Computed values

r²SCAN+U predicts that Fe₄(PO₄)₃ (C2/c) has a volume of the conventional unit cell of 902.1 Å³, a number of atoms in the cell of 76 and a volume per atom of 11.87 Å³.